TlFeCl5 (P-1) by r2SCAN+U+rVV10 -> first-neighbor distance r(Fe–Cl) 2.18 Å, first-neighbor distance r(Tl–Cl) 2.36 Å
Ag2CuCoF6 (P21/c) by r2SCAN+U -> first-neighbor distance r(Cu–F) 1.89 Å, first-neighbor distance r(Co–F) 2.01 Å, first-neighbor distance r(Ag–F) 2.40 Å
Sr6MgAg (I4/mmm) by r2SCAN -> first-neighbor distance r(Sr–Ag) 3.52 Å, first-neighbor distance r(Sr–Mg) 3.52 Å, Sr–Sr nearest-neighbor distance 3.95 Å
TlHg2UBr6 (Fm-3m) by r2SCAN+U -> first-neighbor distance r(U–Br) 2.69 Å, first-neighbor distance r(Tl–Br) 3.26 Å, first-neighbor distance r(Hg–Br) 4.21 Å